Simulation summary

Task: estimate the r2SCAN+rVV10 result for triclinic lithium lead thorium chloride Li<sub>2</sub>PbThCl<sub>8</sub> (space group P-1, #2).
Answer: formation energy from the elements -2.07 eV atom⁻¹

Q: What does r²SCAN give for monoclinic barium yttrium fluoride Ba<sub>2</sub>YF<sub>8</sub> (space group C2/m, #12)?
A: The nearest-neighbour bond length d(Y–F) is 2.20 angstrom, the distance between nearest fluorine atoms is 2.55 angstrom and the nearest-neighbour bond length d(Ba–F) is 2.64 angstrom.

Task: estimate the r²SCAN result for Rb2KSnF8 (space group P2/m).
Answer: magnetic moment 0.08 Bohr magnetons per atom

Q: What does r²SCAN give for orthorhombic intermetallic TiNbRu<sub>2</sub> (space group Cmmm, #65)?
A: The theoretical energy band gap is 0.00 eV.

Task: estimate the r²SCAN result for AgGaAlP5 (space group I-4).
Answer: volume per atom 19.8 Å3/atom

Task: estimate the r2SCAN+rVV10 result for LaMg8Sb6 (space group R-3).
Answer: g(E<sub>F</sub>) 0.18 per eV per atom

Task: estimate the r²SCAN result for the (010) surface of K2B12F12 (space group C2/c) (ending in 2 F over half a plane of K and 2 F, from the bulk band edges).
Answer: surface ionization energy 6.24 eV

Q: What does r2SCAN+rVV10 give for monoclinic platinum chromium telluride PtCrTe<sub>4</sub> (space group P2/m, #10)?
A: The volume per atom is 25.7 Å3/atom.

Task: estimate the GGA-PBEsol result for orthorhombic KTlCdSnS<sub>4</sub> (space group I222, #23).
Answer: bulk modulus B 29 GPa

Task: estimate the r2SCAN+rVV10 with HSE06 band edges result for hexagonal CdS (11-20) on a rhombohedral Al<sub>2</sub>O<sub>3</sub> (01-12) substrate, coincidence cell 3.
Answer: valence-band offset (CdS minus Al<sub>2</sub>O<sub>3</sub>) 1.72 eV and conduction-band offset (CdS minus Al<sub>2</sub>O<sub>3</sub>) -4.28 eV

Q: What does r²SCAN give for orthorhombic intermetallic Ca<sub>3</sub>AgGa (space group Cmcm, #63)?
A: The optical dielectric constant (real part, 633 nm) is -8.6 and the ε″(633 nm) is 6.5.

Task: estimate the r²SCAN result for the (101) surface of Ti6In2N (space group P4/mmm) (ending in 2 Ti over TiIn).
Answer: electron work function 3.26 eV